First-principles data

NiAu2CuSn2 in Immm, uniaxial [001] strain of +2.25% / r2SCAN / density of states within about 0.2 eV of the Fermi energy: 0.403 states/eV per atom / strain energy: 3.279 meV/atom / stress along the uniaxial loading direction (positive for tension): 2.712 GPa